monoclinic CoPt in P21/m, no. 11
functional: PBEsol+DMFT
Sommerfeld coefficient: 33.00 mJ/(mol K²)

tetragonal ScPt5Ga in P4/mmm, no. 123
functional: r2SCAN
formation energy relative to the convex hull: 33 meV/atom
crystal binding energy relative to isolated atoms: 5.89 eV atom⁻¹
DOS(EF): 0.59 per eV per atom
Sommerfeld constant without mass enhancement: 9.80 mJ/(mol K²)
density: 16.02 g/cm^3
E_form (SOC): -0.813 eV atom⁻¹

monoclinic SrCaTi2Ge2O10 in P21, no. 4
functional: r2SCAN
vibrational entropy at 50 K: 16 J/(mol K)
vibrational entropy at 100 K: 69 J/(mol K)
vibrational entropy at 200 K: 192 J/(mol K)
vibrational entropy at 298 K: 299 J/(mol K)
vibrational entropy at 600 K: 534 J/(mol K)
vibrational entropy at 1000 K: 728 J/(mol K)

orthorhombic TlSrVO4 in P212121, no. 19
functional: r2SCAN
CV,m at 50 K: 45.5 J/(mol K)
CV,m at 100 K: 84.7 J/(mol K)
CV,m at 200 K: 121.8 J/(mol K)
CV,m at 298 K: 140.0 J/(mol K)
CV,m at 600 K: 162.4 J/(mol K)
CV,m at 1000 K: 170.1 J/(mol K)

tetragonal YPd2Al9 in I41/amd, no. 141
functional: r2SCAN
formation energy relative to the convex hull: 92 meV/atom
crystal binding energy relative to isolated atoms: 4.16 eV atom⁻¹
DOS(EF): 0.39 per eV per atom
Sommerfeld constant without mass enhancement: 11.0 mJ/(mol K²)
density: 4.50 g/cm^3

tetragonal ZrCoGe2 in P4/nmm, no. 129
functional: r2SCAN
formation energy relative to the convex hull: 23 meV/atom
crystal binding energy relative to isolated atoms: 5.05 eV atom⁻¹
DOS(EF): 0.43 per eV per atom
Sommerfeld constant without mass enhancement: 4.04 mJ/(mol K²)
density: 7.59 g/cm^3

hexagonal Ca3PdIn3Ge2 in P-62m, no. 189
functional: r2SCAN
formation energy relative to the convex hull: 0.0 meV/atom
crystal binding energy relative to isolated atoms: 3.52 eV atom⁻¹
DOS(EF): 0.25 per eV per atom
Sommerfeld constant without mass enhancement: 5.31 mJ/(mol K²)
density: 5.75 g/cm^3

Tm2Pd2Pb in P4/mbm
functional: r2SCAN
remark: 4f levels left out
formation energy relative to the convex hull: 0.0 meV/atom
DOS(EF): 0.53 per eV per atom
Sommerfeld constant without mass enhancement: 6.20 mJ/(mol K²)
density: 11.74 g/cm^3
E_form (SOC): -0.923 eV atom⁻¹

Mo2Si3C5 in R3m, +2% biaxial strain in the (0001) plane, other dimensions held
functional: PBEsol+DMFT
Sommerfeld coefficient: 11.00 mJ/(mol K²)

orthorhombic Ca3Mg2Ga in Cmmm, no. 65
functional: r2SCAN
formation energy relative to the convex hull: 49 meV/atom
crystal binding energy relative to isolated atoms: 2.30 eV atom⁻¹
DOS(EF): 0.61 per eV per atom
Sommerfeld constant without mass enhancement: 8.64 mJ/(mol K²)
density: 2.32 g/cm^3

hexagonal HfSb in P63/mmc, no. 194
functional: r2SCAN
formation energy relative to the convex hull: 31 meV/atom
crystal binding energy relative to isolated atoms: 5.05 eV atom⁻¹
DOS(EF): 0.52 per eV per atom
Sommerfeld constant without mass enhancement: 2.46 mJ/(mol K²)
density: 10.04 g/cm^3
E_form (SOC): -0.597 eV atom⁻¹

BaPbTaNbO6 in F-43m
functional: PBEsol+DMFT
Sommerfeld coefficient: 12.45 mJ/(mol K²)

monoclinic K2TeBr6
functional: r2SCAN+rVV10
CV,m at 50 K: 129.6 J/(mol K)
CV,m at 100 K: 188.1 J/(mol K)
CV,m at 200 K: 214.2 J/(mol K)
CV,m at 298 K: 219.6 J/(mol K)
CV,m at 600 K: 223.2 J/(mol K)
CV,m at 1000 K: 224.1 J/(mol K)

Mn3Ni in Fm-3m
functional: r2SCAN
formation energy relative to the convex hull: 28 meV/atom
crystal binding energy relative to isolated atoms: 3.70 eV atom⁻¹
DOS(EF): 0.69 per eV per atom
Sommerfeld constant without mass enhancement: 6.48 mJ/(mol K²)
density: 6.99 g/cm^3

monoclinic AuSn2GeTe4 in P2/m, no. 10
functional: r2SCAN+rVV10
formation energy relative to the convex hull: 52 meV/atom
crystal binding energy relative to isolated atoms: 3.23 eV atom⁻¹
DOS(EF): 0.27 per eV per atom
Sommerfeld constant without mass enhancement: 5.04 mJ/(mol K²)
density: 7.66 g/cm^3
E_form (SOC): -0.112 eV atom⁻¹

orthorhombic Mg2CoIrP2 in Ibam, no. 72
functional: r2SCAN
formation energy relative to the convex hull: 114 meV/atom
crystal binding energy relative to isolated atoms: 4.24 eV atom⁻¹
DOS(EF): 0.34 per eV per atom
Sommerfeld constant without mass enhancement: 4.86 mJ/(mol K²)
density: 6.71 g/cm^3
E_form (SOC): -0.554 eV atom⁻¹